First-principles data

Q: What does r²SCAN+rVV10 shifted to the HSE06 gap give for GaSF (Pnnm)?
A: The refractive index for 589 nm light polarised parallel to the a-axis is 2.09, the nb(589 nm) is 1.98 and the nc(589 nm) is 2.22.